First-principles data

| Formula | Symmetry | System | Functional | Remark | Result |
|---|---|---|---|---|---|
| CeSbTe | #129 | - | r2SCAN+rVV10 | - | E_hull 0.0 meV/atom; atomisation energy per atom 4.60 eV per atom; electronic density of states at the Fermi level N(EF) 0.62 per eV per atom; bare Sommerfeld coefficient 4.38 mJ/(mol K²); ρ_calc 7.22 g/cm³; spin-orbit-corrected formation energy per atom -1.387 eV per atom |
| Ba2MgAu3As4 | #115 | - | DFT (r2SCAN) | - | E_hull 66 meV/atom; atomisation energy per atom 3.49 eV per atom; electronic density of states at the Fermi level N(EF) 0.19 per eV per atom; bare Sommerfeld coefficient 4.5 mJ/(mol K²); ρ_calc 8.41 g/cm³; spin-orbit-corrected formation energy per atom -0.747 eV per atom |
| DySI | #59 | - | r2SCAN+rVV10 | - | phonon entropy Sph(50 K) 24.6 J/(mol K); phonon entropy Sph(100 K) 54.0 J/(mol K); phonon entropy Sph(200 K) 96.0 J/(mol K); phonon entropy Sph(298 K) 123.6 J/(mol K); phonon entropy Sph(600 K) 174.6 J/(mol K); phonon entropy Sph(1000 K) 212.4 J/(mol K) |
| Hf2VNi2Pd2As4 | #6 | - | DFT (r2SCAN) | - | E_hull 21 meV/atom; atomisation energy per atom 4.93 eV per atom; electronic density of states at the Fermi level N(EF) 0.26 per eV per atom; bare Sommerfeld coefficient 6.8 mJ/(mol K²); ρ_calc 9.63 g/cm³; spin-orbit-corrected formation energy per atom -0.709 eV per atom |
| Pd8Si | #63 | - | PET-MAD, harmonic, on a structure that the potential relaxed and DFT didn't | - | first phononic band gap edge ratio from a machine-learned interatomic potential (upper/lower, 1 when there is no gap) 1.05; ZPE (MLIP) 28.7 meV/atom; vibrational contribution to the entropy at T = 298 K (ML potential) 320.4 J/(mol K) |
| Ni2Ga2Sn | #164 | -4.5% biaxial strain in the (0001) plane | PBEsol+DMFT | - | coefficient of the T-linear term in the electronic heat capacity 3.930 mJ/(mol K²) |
| silicon boron aluminum oxynitride glass (Si0.78B0.13Al0.09O1.62N0.18) | - | - | r2SCAN+rVV10 | a learned potential made the glass | phonon contribution to the entropy at 300 K 1.62 k_B per atom; zero-point energy 107 meV/atom |
| ytterbium(II) iodide (YbI2) | #164 | - | r2SCAN+rVV10 | - | phonon entropy Sph(50 K) 36.9 J/(mol K); phonon entropy Sph(100 K) 77.7 J/(mol K); phonon entropy Sph(200 K) 126.3 J/(mol K); phonon entropy Sph(298 K) 155.4 J/(mol K); phonon entropy Sph(600 K) 207.6 J/(mol K); phonon entropy Sph(1000 K) 245.7 J/(mol K) |